First-principles data

CsBrF2 (P63/mmc, hexagonal) | GGA-PBEsol | elastic stiffness constant C11 19.56 GPa | elastic stiffness constant C12 11.75 GPa | elastic stiffness constant C13 11.07 GPa | elastic stiffness constant C33 15.34 GPa | elastic stiffness constant C44 -0.87 GPa
Pb2CdSnTe4 (R3m, rhombohedral) | SevenNet-l3i5 (machine-learned potential) | elastic stiffness constant C11 51.33 GPa | elastic stiffness constant C12 38.26 GPa | elastic stiffness constant C13 30.87 GPa | elastic stiffness constant C33 57.21 GPa | elastic stiffness constant C44 6.17 GPa